Calculated properties

formula	symmetry	case	theory	result
Hf2AlSi2	Immm, No. 71	-	r²SCAN	average DOS within approximately ±0.2 eV of the Fermi level 0.387 states/eV per atom
Sc2AuGa	P4/mmm, No. 123	-	r²SCAN	Sc-3d N(E_F) per eV per Sc atom 0.69; Au-5d N(E_F) per eV per Au atom 0.10; Ga-4s N(E_F) per eV per Ga atom 0.030; Ga-4p N(E_F) per eV per Ga atom 0.27
RbLiCl2	Cmcm	S substituting for Cl (4-fold site), 1 in 24	GGA-PBEsol	substitutional energy 3.33 eV
MgCd2SSe2	P3m1, No. 156	-	r2SCAN0	calculated direct band gap 2.828 eV
Rh5Pd	Cmmm	-	r²SCAN	volume-normalised absorption cross-section of a small spherical particle in water over 400–700 nm 6.5 μm²/μm³; volume-normalised absorption cross-section of a small spherical particle in water over 700–1350 nm 1.4 μm²/μm³
SrCaZnP2	Cmc21	Zn vacancy	HSE	(2+/2-) level relative to the valence band maximum 0.22 eV; (2+/2-) level's depth below the conduction band minimum 0.78 eV
MgHgSe2	Cm	-	HSE06 + SOC	Seebeck coefficient S (undoped, DOS scattering, 900 K) -797 uV/K
GeO2(10-10) [P3_121] deposited on SnO2(101) [P4_2/mnm]	-	-	r2SCAN+rVV10	minimum atom–atom distance between film and substrate 1.81 Å; dipole potential step across the interface 2.01 eV